Q: What does r2SCAN give for NiSb3 (Im-3)?
A: The shear modulus is 38.6 GPa, the Young's modulus (Y) is 99.7 GPa, the ν is 0.29, the mass density is 7.26 g/cc, the bulk modulus under hydrostatic loading is 79.6 GPa and the universal anisotropy index A^U is 0.35.

Q: What does r2SCAN give for NiTi3N4 (P21/m)?
A: The shear modulus is 78 GPa and the Young's modulus (Y) is 212 GPa.

Task: estimate the r2SCAN result for TaFeRhZn (F-43m).
Answer: shear modulus 73.1 GPa, Young's modulus (Y) 183 GPa, ν 0.25, mass density 12.1 g/cc and universal anisotropy index A^U 1.7

Task: estimate the r2SCAN result for Zr2NiRh (P21/m).
Answer: shear modulus 37.7 GPa, Young's modulus (Y) 105 GPa, ν 0.39, mass density 8.23 g/cc, bulk modulus under hydrostatic loading 154 GPa and universal anisotropy index A^U 0.84

Q: What does r2SCAN+rVV10 give for SrAlGe (P-6m2)?
A: The shear modulus is 41 GPa and the Young's modulus (Y) is 97 GPa.

Q: What does r2SCAN give for Sc6CoZn5 (Cmmm)?
A: The shear modulus is 51.5 GPa, the Young's modulus (Y) is 128 GPa, the ν is 0.24, the mass density is 5.03 g/cc, the bulk modulus under hydrostatic loading is 83.6 GPa and the universal anisotropy index A^U is 1.0.

Task: estimate the r2SCAN result for MnAl3 (P42/mnm).
Answer: shear modulus 69.9 GPa, Young's modulus (Y) 168 GPa, ν 0.20, mass density 3.47 g/cc, bulk modulus under hydrostatic loading 91.9 GPa and universal anisotropy index A^U 1.4
When MnAl3 (phase not stated) is measured, the density is 3.896 g/cm³ (X-ray).

Q: What does r2SCAN give for PtAlO4 (Cmmm)?
A: The shear modulus is 113 GPa and the Young's modulus (Y) is 293 GPa.

Task: estimate the r2SCAN+rVV10 result for Sc3AsTe2 (R-3m).
Answer: shear modulus 47 GPa and Young's modulus (Y) 118 GPa

Task: estimate the r2SCAN result for VRh2Cu (Pmmn).
Answer: shear modulus 47.7 GPa, Young's modulus (Y) 134 GPa, ν 0.41, mass density 10.3 g/cc, bulk modulus under hydrostatic loading 244 GPa and universal anisotropy index A^U 11

Task: estimate the r2SCAN result for LaMnAl4 (Pmma).
Answer: shear modulus 57.9 GPa, Young's modulus (Y) 137 GPa, ν 0.18, mass density 4.42 g/cc, bulk modulus under hydrostatic loading 72.0 GPa and universal anisotropy index A^U 0.25

Q: What does r2SCAN give for MgZrCu2 (P63/mmc)?
A: The shear modulus is 55.4 GPa, the Young's modulus (Y) is 142 GPa, the ν is 0.28, the mass density is 6.15 g/cc, the bulk modulus under hydrostatic loading is 107 GPa and the universal anisotropy index A^U is 0.12.